[r2SCAN] Ag4HgGe2S7 (space group Cc, No. 9): 44 component of the elastic stiffness tensor in Voigt notation = 14.1 GPa, 55 component of the elastic stiffness tensor in Voigt notation = 17.1 GPa, 66 component of the elastic stiffness tensor in Voigt notation = 11.6 GPa, 15 component of the elastic stiffness tensor in Voigt notation = 7.0 GPa, 25 component of the elastic stiffness tensor in Voigt notation = 1.4 GPa, 35 component of the elastic stiffness tensor in Voigt notation = 5.9 GPa
[r2SCAN] YSc2Au4Zn (space group R-3m): 11 component of the elastic stiffness tensor in Voigt notation = 165 GPa, 12 component of the elastic stiffness tensor in Voigt notation = 76.8 GPa, 13 component of the elastic stiffness tensor in Voigt notation = 67.9 GPa, 33 component of the elastic stiffness tensor in Voigt notation = 112 GPa
[r2SCAN] Hf2ZrTaCo8 (space group R3m, No. 160): 11 component of the elastic stiffness tensor in Voigt notation = 308 GPa, 12 component of the elastic stiffness tensor in Voigt notation = 138 GPa, 13 component of the elastic stiffness tensor in Voigt notation = 125 GPa, 33 component of the elastic stiffness tensor in Voigt notation = 328 GPa, 44 component of the elastic stiffness tensor in Voigt notation = 80.5 GPa, 14 component of the elastic stiffness tensor in Voigt notation = -13.4 GPa
[r2SCAN] Sc6Zn2ON (space group Fm-3m, No. 225): 11 component of the elastic stiffness tensor in Voigt notation = 228 GPa, 12 component of the elastic stiffness tensor in Voigt notation = 51.7 GPa, 44 component of the elastic stiffness tensor in Voigt notation = 88.5 GPa
[r2SCAN] SrCu2Al5 (space group Immm, No. 71): 11 component of the elastic stiffness tensor in Voigt notation = 168 GPa, 12 component of the elastic stiffness tensor in Voigt notation = 49.7 GPa, 13 component of the elastic stiffness tensor in Voigt notation = 28.6 GPa, 22 component of the elastic stiffness tensor in Voigt notation = 174 GPa, 23 component of the elastic stiffness tensor in Voigt notation = 41.9 GPa, 33 component of the elastic stiffness tensor in Voigt notation = 160 GPa
[r2SCAN] Yb2Ni3B6 (space group Cmmm): 44 component of the elastic stiffness tensor in Voigt notation = 141 GPa, 55 component of the elastic stiffness tensor in Voigt notation = 166 GPa, 66 component of the elastic stiffness tensor in Voigt notation = 137 GPa
[r2SCAN] Ti4NbZn (space group C2/m, No. 12): 11 component of the elastic stiffness tensor in Voigt notation = 196 GPa, 12 component of the elastic stiffness tensor in Voigt notation = 94.1 GPa, 13 component of the elastic stiffness tensor in Voigt notation = 69.1 GPa, 22 component of the elastic stiffness tensor in Voigt notation = 140 GPa, 23 component of the elastic stiffness tensor in Voigt notation = 119 GPa, 33 component of the elastic stiffness tensor in Voigt notation = 186 GPa
[r2SCAN] Zn4Se3S (space group P-43m, No. 215): 11 component of the elastic stiffness tensor in Voigt notation = 94.0 GPa, 12 component of the elastic stiffness tensor in Voigt notation = 55.4 GPa, 44 component of the elastic stiffness tensor in Voigt notation = 43.2 GPa
[r2SCAN+U] TlFe(SO4)2 (space group R-3, No. 148): 15 component of the elastic stiffness tensor in Voigt notation = 1.3 GPa
[r2SCAN+U] CuMgMn4O8 (space group P1, No. 1): 45 component of the elastic stiffness tensor in Voigt notation = 2.1 GPa, 46 component of the elastic stiffness tensor in Voigt notation = 5.2 GPa, 56 component of the elastic stiffness tensor in Voigt notation = 5.2 GPa
[r2SCAN] K2Hg2(SO3)Cl4 (space group P21/m, No. 11): 46 component of the elastic stiffness tensor in Voigt notation = -0.6 GPa
[r2SCAN] ZrRhIrGa (space group I-4m2, No. 119): 11 component of the elastic stiffness tensor in Voigt notation = 276 GPa, 12 component of the elastic stiffness tensor in Voigt notation = 185 GPa, 13 component of the elastic stiffness tensor in Voigt notation = 169 GPa, 33 component of the elastic stiffness tensor in Voigt notation = 309 GPa, 44 component of the elastic stiffness tensor in Voigt notation = 91.8 GPa, 66 component of the elastic stiffness tensor in Voigt notation = 142 GPa
[r2SCAN] Ca4Nb2O9 (space group P21/c, No. 14): 46 component of the elastic stiffness tensor in Voigt notation = -2.5 GPa
[r2SCAN+U] NiMn2(PO4)3 (space group C2, No. 5) (remark: elastically unstable): 44 component of the elastic stiffness tensor in Voigt notation = 33.2 GPa, 55 component of the elastic stiffness tensor in Voigt notation = 67.6 GPa, 66 component of the elastic stiffness tensor in Voigt notation = 15.6 GPa, 15 component of the elastic stiffness tensor in Voigt notation = 9.7 GPa, 25 component of the elastic stiffness tensor in Voigt notation = 5.0 GPa, 35 component of the elastic stiffness tensor in Voigt notation = 22.5 GPa
[r2SCAN] Cu2Ga2TeS3 (space group C2): 11 component of the elastic stiffness tensor in Voigt notation = 123 GPa, 12 component of the elastic stiffness tensor in Voigt notation = 60.4 GPa, 13 component of the elastic stiffness tensor in Voigt notation = 44.0 GPa, 22 component of the elastic stiffness tensor in Voigt notation = 104 GPa, 23 component of the elastic stiffness tensor in Voigt notation = 58.9 GPa, 33 component of the elastic stiffness tensor in Voigt notation = 120 GPa
[r2SCAN+rVV10] Al2Se5 (space group I4/m): 11 component of the elastic stiffness tensor in Voigt notation = 63.2 GPa, 12 component of the elastic stiffness tensor in Voigt notation = -4.3 GPa, 13 component of the elastic stiffness tensor in Voigt notation = 16.6 GPa, 33 component of the elastic stiffness tensor in Voigt notation = 107 GPa, 44 component of the elastic stiffness tensor in Voigt notation = 24.1 GPa, 66 component of the elastic stiffness tensor in Voigt notation = 22.3 GPa
[r2SCAN] CaPd2GeSi (space group I4mm, No. 107): 11 component of the elastic stiffness tensor in Voigt notation = 160 GPa, 12 component of the elastic stiffness tensor in Voigt notation = 58.6 GPa, 13 component of the elastic stiffness tensor in Voigt notation = 88.6 GPa, 33 component of the elastic stiffness tensor in Voigt notation = 167 GPa, 44 component of the elastic stiffness tensor in Voigt notation = 46.9 GPa, 66 component of the elastic stiffness tensor in Voigt notation = 27.1 GPa
[r2SCAN] CuWO4 (space group P-1): 44 component of the elastic stiffness tensor in Voigt notation = 47.4 GPa, 55 component of the elastic stiffness tensor in Voigt notation = 34.0 GPa, 66 component of the elastic stiffness tensor in Voigt notation = 40.3 GPa, 14 component of the elastic stiffness tensor in Voigt notation = -5.3 GPa, 15 component of the elastic stiffness tensor in Voigt notation = 10.6 GPa, 16 component of the elastic stiffness tensor in Voigt notation = 9.2 GPa
[r2SCAN] CuCd(AsO4)(OH) (space group Pnma, No. 62): 11 component of the elastic stiffness tensor in Voigt notation = 191 GPa, 12 component of the elastic stiffness tensor in Voigt notation = 61.4 GPa, 13 component of the elastic stiffness tensor in Voigt notation = 74.1 GPa, 22 component of the elastic stiffness tensor in Voigt notation = 176 GPa, 23 component of the elastic stiffness tensor in Voigt notation = 63.4 GPa, 33 component of the elastic stiffness tensor in Voigt notation = 134 GPa
[r2SCAN+rVV10] C12H24CdN10O10 (space group P-1, No. 2): 44 component of the elastic stiffness tensor in Voigt notation = 13.0 GPa, 55 component of the elastic stiffness tensor in Voigt notation = 7.8 GPa, 66 component of the elastic stiffness tensor in Voigt notation = 16.0 GPa, 14 component of the elastic stiffness tensor in Voigt notation = -1.3 GPa, 15 component of the elastic stiffness tensor in Voigt notation = 0.7 GPa, 16 component of the elastic stiffness tensor in Voigt notation = -3.8 GPa
[r2SCAN+rVV10] BaCuScTe3 (space group P21/m, No. 11): 44 component of the elastic stiffness tensor in Voigt notation = 23.4 GPa, 55 component of the elastic stiffness tensor in Voigt notation = 18.6 GPa, 66 component of the elastic stiffness tensor in Voigt notation = 36.7 GPa, 15 component of the elastic stiffness tensor in Voigt notation = -3.6 GPa, 25 component of the elastic stiffness tensor in Voigt notation = -2.0 GPa, 35 component of the elastic stiffness tensor in Voigt notation = 3.4 GPa
[r2SCAN] Mg2PdAu2 (space group C2/m, No. 12) (remark: elastically unstable): 46 component of the elastic stiffness tensor in Voigt notation = -36.6 GPa
[r2SCAN] Ti(SeO3)2 (space group P21/c): 44 component of the elastic stiffness tensor in Voigt notation = 52.1 GPa, 55 component of the elastic stiffness tensor in Voigt notation = 30.5 GPa, 66 component of the elastic stiffness tensor in Voigt notation = 30.9 GPa, 15 component of the elastic stiffness tensor in Voigt notation = 27.1 GPa, 25 component of the elastic stiffness tensor in Voigt notation = 32.1 GPa, 35 component of the elastic stiffness tensor in Voigt notation = 12.6 GPa
[r2SCAN+rVV10] C2H12F6N2O6P2U2 (space group P-1, No. 2): 11 component of the elastic stiffness tensor in Voigt notation = 63.8 GPa, 12 component of the elastic stiffness tensor in Voigt notation = 32.9 GPa, 13 component of the elastic stiffness tensor in Voigt notation = 26.3 GPa, 22 component of the elastic stiffness tensor in Voigt notation = 89.3 GPa, 23 component of the elastic stiffness tensor in Voigt notation = 32.9 GPa, 33 component of the elastic stiffness tensor in Voigt notation = 45.6 GPa